Calculated properties

When YAg3S3 (R-3) is calculated with r2SCAN meta-GGA, the C_v(50 K) is 77.7 J/(mol K), the C_v(100 K) is 122.5 J/(mol K), the C_v(200 K) is 156.1 J/(mol K), the C_v(298 K) is 165.9 J/(mol K), the C_v(600 K) is 172.2 J/(mol K) and the C_v(1000 K) is 173.6 J/(mol K).